Simulation summary

LaPd$_{3}$Au$_{9}$ (C2/m) was studied in r²SCAN, where its CIELAB lightness L* equals 79, its CIELAB red-green coordinate a* equals -1, its b* (CIELAB color) equals 4 and its metric chroma C*$_{ab}$ equals 4.
Within r²SCAN, Bi$_{3}$Nb$_{12}$VO$_{36}$ (P1) is found to have an incompressibility of 73 GPa.